lithium magnesium zinc arsenide (Li5MgZnAs3) in P3m1, #156 was studied in r2SCAN, where its unit-cell volume equals 167.1 Å³ and its number of atoms in the cell equals 10.
Within r2SCAN+U, Co2FeO4 in I41/amd is found to have a unit cell volume of 290.6 Å³, a number of formula units Z of 4 and a volume per atom of 10.38 Å³.
Within SevenNet-0 (machine-learned potential), the Th-Co compound ThCo2 in Fd-3m, #227 is found to have a cell volume of 386.6 Å³ and a number of atoms in the cell of 24.
Within r2SCAN+rVV10, BaIn2P2 in P21/m is found to have a volume of the unit cell (20 atoms) of 544.2 Å³ and a volume per atom of 27.21 Å³.
Within PBE, RbAu in Pm-3m is found to have a unit cell volume (Z = 1) of 73.97 Å³.
Mg6InGa5 in C2/m was studied in r2SCAN, where its unit cell volume equals 459.6 Å³, its number of atoms in the cell equals 24 and its volume per atom equals 19.15 Å³.
Within PBEsol, the Zr-Ta-Nb compound Zr3TaNb8 in R3m, #160 is found to have a unit cell volume (hexagonal axes) of 689.3 Å³ and a number of atoms in the cell of 36.
barium platinum silicide (BaPtSi2) in Cmcm, #63 was studied in r2SCAN, where its unit cell volume (16 atoms) equals 348.5 Å³ and its volume per atom equals 21.78 Å³.
Within r2SCAN+D4, copper scandium telluride (CuScTe2) in I-42d, #122 is found to have a volume of the conventional unit cell (Z = 4) of 480.3 Å³.
Within SCAN, zhangpeishanite (barium chlorofluoride) is found to have a unit cell volume (6 atoms) of 139.3 Å³.
magnesium beryllium zinc telluride (MgBeZn2Te4) in R3m, #160 was studied in HISS, where its unit-cell volume (hexagonal axes, 24 atoms) equals 674.5 Å³ and its volume per atom equals 28.10 Å³.
the Sc-Ta-Pt-Ga compound ScTaPt4Ga2 in P-6m2, #187 was studied in MACE-MPA-0 (machine-learned potential), where its unit cell volume equals 136.1 Å³ and its number of formula units Z equals 1.
perovskite barium metastannate was studied in PBEsol, where its cell volume equals 70.11 Å³ and its number of atoms in the cell equals 5.
Within PET-OMat-S (machine-learned potential), barium lead tin oxide (BaPbSn2O6) in Amm2, #38 is found to have a conventional cell volume (20 atoms) of 290.4 Å³ and a volume per atom of 14.52 Å³.
Within PET-OMAD-S (machine-learned potential), hcp elemental barium in P63/mmc, #194 is found to have a unit-cell volume (2 atoms) of 116.7 Å³.
RhNi2Cu in Cmmm was studied in LDA, where its conventional cell volume equals 89.43 Å³ and its number of atoms in the cell equals 8.
Within SCAN, body-centered cubic elemental tantalum is found to have a unit cell volume of 35.11 Å³ and a number of atoms in the cell of 2.
alpha-GeTe in R3m was studied in r2SCAN, where its unit-cell volume (hexagonal axes) equals 167.5 Å³ and its number of atoms in the cell equals 6.
Within r2SCAN+rVV10, hafnium nickel telluride (HfNi2Te3) in C2/m, #12 is found to have a unit cell volume (Z = 4) of 547.2 Å³.
calcium titanium hydride (CaTiH5) in Imma, #74 was studied in HISS, where its volume of the conventional unit cell equals 323.4 Å³, its number of formula units Z equals 4 and its volume per atom equals 11.55 Å³.
titanium molybdenum nitride (Ti5MoN6) in C2/m, #12 was studied in r2SCAN, where its unit cell volume equals 229.4 Å³ and its number of formula units Z equals 2.
Within PBEsol, Al35SiAs36 in P-3m1, #164 is found to have a unit-cell volume of 1295 Å³ and a number of atoms in the cell of 72.
RbK2US4 in P2/m was studied in r2SCAN+rVV10, where its volume of the unit cell (8 atoms) equals 233.6 Å³ and its volume per atom equals 29.20 Å³.
strontium gallium tantalum oxide (SrGaTaO5) in C2/c, #15 was studied in PBEsol, where its cell volume V equals 436.2 Å³, its number of formula units Z equals 4 and its volume per atom equals 13.63 Å³.